Simulation summary

Crystal; Space group; Case; Functional; Remark; Result
BaHf(BO3)2; R-3c; K on Ba's site; r2SCAN with HSE06 band edges; further charges may be stable; "acceptor ionization energy (0/-) 1.10 eV; (0/-) defect level below the bottom of the conduction band 5.50 eV"
Ag2ZnSiTe4; I-4; -; r2SCAN+rVV10; -; "E_hull 1 meV per atom; E_coh per atom 3.05 eV/atom; theoretical density 5.80 g/cm³; formation energy E_f calculated with spin–orbit coupling (SOC) -0.188 eV/atom"